Computed values

x-Ca2SiO4 / DFT-r2SCAN / valence-band hole effective mass at an angle of 3° to a 9.1 m0 / hole effective mass along [010] 22 m0 / hole mass 3° off the ab-plane normal 38 m0
CaPb2As2O6 [C2/m] / DFT-r2SCAN / hole mass 4° off the ab-plane normal 0.38 m0 / valence-band hole effective mass at an angle of 4° to a 2.6 m0 / hole effective mass along [010] 3.8 m0
K4NaF5 [R-3m] / DFT-r2SCAN / ab-plane hole mass 37 m0
KRa2Cr2F11 [I4/mmm] / r²SCAN+U / ab-plane hole mass 37 m0
MnAl2Te4 [I-4] / r²SCAN+rVV10 / ab-plane hole mass 1.7 m0 / hole effective mass along c 1.3 m0
Sr4Nb2O9 [C2/c] / DFT-r2SCAN / [10−1] hole mass 8.7 m0 / hole effective mass along [010] 23 m0
BaSr2Ca2F10 [I4/mmm] / DFT-r2SCAN / ab-plane hole mass 15 m0 / hole effective mass along c 10 m0
C22H18N4O2 [P-1] / r²SCAN+rVV10 / hole mass 24° off [1−11] 16 m0 / hole mass 8° off [11−1] 44 m0
BiMg2RhO6 [R3] / DFT-r2SCAN / ab-plane hole mass 3.6 m0 / hole effective mass along c 3.5 m0
Ba2CeZrS6 [P21/c] / r²SCAN+rVV10 / hole mass 4° off the ab-plane normal 2.3 m0 / valence-band hole effective mass at an angle of 4° to a 3.0 m0 / hole effective mass along [010] 3.4 m0
BiTeSe [C2/m] / r²SCAN+rVV10 / hole effective mass along [010] 0.14 m0 / hole mass 3° off the ab-plane normal 0.42 m0 / valence-band hole effective mass at an angle of 3° to a 0.76 m0
C30H22 [P-1] / r²SCAN+rVV10 / hole effective mass at 17° from the b axis 2.4 m0 / hole mass 9° off [1−1−1] 5.4 m0
LiCdWF8 [I-4] / r²SCAN+U / ab-plane hole mass 6.2 m0
MgGaVO4 [P4122] / r²SCAN+U / ab-plane hole mass 20 m0 / hole effective mass along c 6.5 m0
Ca2Cu2HfS5 [C2/m] / DFT-r2SCAN / hole effective mass along [010] 0.45 m0 / hole effective mass along c 1.4 m0 / m_h* (⊥ bc plane) 3.0 m0
Tl3Mg2SnF9 [P-3m1] / DFT-r2SCAN / ab-plane hole mass 10 m0 / hole effective mass along c 12 m0
C4H10CaN8O6 [P-1] / r²SCAN+rVV10 / hole effective mass m_h* at 16° from the b* axis 3.7 m0 / valence-band hole effective mass at an angle of 6° to a 5.2 m0
MnFe7(PO4)8 [Pm] / r²SCAN+U / hole effective mass along the a axis 10 m0 / hole effective mass along [010] 44 m0
CsRbPbBr4 [I4mm] / r²SCAN+rVV10 / ab-plane hole mass 0.22 m0
LaTiS3 [Pnma] / DFT-r2SCAN / hole effective mass along the a axis 6.5 m0 / hole effective mass along [010] 6.7 m0 / hole effective mass along c 20 m0
Rb2IrF6 [P-3m1] / DFT-r2SCAN / ab-plane hole mass 12 m0
low-cristobalite GaPO4 / DFT-r2SCAN / hole effective mass along the a axis 4.4 m0 / hole effective mass along c 5.2 m0 / hole effective mass along [010] 14 m0
CsSmSnS3 [P21/m] / r²SCAN+rVV10 / hole effective mass along [010] 0.64 m0 / [101] hole mass 2.1 m0
RbAsBrF3 [P-1] / DFT-r2SCAN / hole effective mass at 20° from the b axis 3.9 m0 / valence-band hole effective mass at an angle of 6° to a 10 m0 / hole mass 5° off the ab-plane normal 48 m0
Na2TlGaSe4 [I-42m] / r²SCAN+rVV10 / ab-plane hole mass 0.60 m0 / hole effective mass along c 2.0 m0
Li4Np3Se8 [R-3m] / r²SCAN+rVV10 / ab-plane hole mass 1.5 m0 / hole effective mass along c 2.1 m0
C16H10AgClN2O4 [Pc] / r²SCAN+rVV10 / hole effective mass along c 2.0 m0
BaCuFeCmO5 [P4mm] / r²SCAN+U / ab-plane hole mass 1.7 m0 / hole effective mass along c 24 m0
CsAuI2Br2 [P21/c] / r²SCAN+rVV10 / hole effective mass along [010] 0.56 m0 / m_h* (11° from c) 2.0 m0 / hole effective mass at 11° from the normal to the bc plane 13 m0
C6H4N2O4 [P21/c] / r²SCAN+rVV10 / hole effective mass along the a axis 2.6 m0 / hole effective mass along [010] 31 m0 / m_h* (⊥ ab plane) 43 m0
Y2MgMnO6 [P21/c] / r²SCAN+U / hole mass 9° off the ab-plane normal 2.0 m0 / hole effective mass along [010] 9.4 m0 / valence-band hole effective mass at an angle of 9° to a 10 m0
CeOS [P4/nmm] / DFT-r2SCAN / ab-plane hole mass 0.48 m0 / hole effective mass along c 0.73 m0